r²SCAN predicts that YPd4Sn12 (Im-3, No. 204) has a unit cell volume (34 atoms) of 837.4 Å³. r²SCAN+U+rVV10 gives CdVCl4 (C2/m, No. 12) a volume of the unit cell of 278.4 Å³ and a number of atoms in the cell of 12. optB88-vdW predicts that CsGeFI2 (Pm, No. 6) has a conventional cell volume (10 atoms) of 356.5 Å³ and a volume per atom of 35.65 Å³. r²SCAN gives delta′-NbN a unit cell volume of 42.62 Å³ and a number of formula units Z of 2. PBEsol gives Ga4N2PAs (Pm, No. 6) a unit cell volume of 128.5 Å³ and a number of atoms in the cell of 8. r²SCAN predicts that IrGa (P63/mmc) has a cell volume V of 63.66 Å³ and a number of atoms in the cell of 4. r²SCAN+rVV10 predicts that CdSe (P63/m) has a cell volume (Z = 6) of 417.1 Å³. r²SCAN+rVV10 predicts that La2Te3 (R-3c, No. 167) has a unit cell volume (hexagonal axes) of 1230 Å³ and a number of atoms in the cell of 30. MACE-MPA-0 (machine-learned potential) predicts that Hf3SnO8 (Pmm2, No. 25) has a unit cell volume of 136.7 Å³ and a number of atoms in the cell of 12. PBEsol predicts that La2YAg3O6 (C2/m, No. 12) has a cell volume V (24 atoms) of 431.1 Å³. LDA predicts that MgCd4Se5 (I-4m2, No. 119) has a unit cell volume of 536.7 Å³ and a number of formula units Z of 2. HSEsol gives MgScPd6 (P4/mmm, No. 123) a unit cell volume of 120.6 Å³ and a number of atoms in the cell of 8. r²SCAN+rVV10 predicts that La4Ni3Sb8 (P-4m2, No. 115) has a unit cell volume of 385.5 Å³ and a number of atoms in the cell of 15. optB86b-vdW gives RuAl2 (Fddd) a volume of the conventional unit cell of 333.2 Å³ and a number of atoms in the cell of 24. PBEsol gives Sc3AsS (P21/m) a volume of the unit cell of 196.6 Å³ and a number of formula units Z of 2. PBE gives LaYPt4Si4 (P4mm, No. 99) a unit-cell volume of 180.1 Å³, a number of formula units Z of 1 and a volume per atom of 18.01 Å³.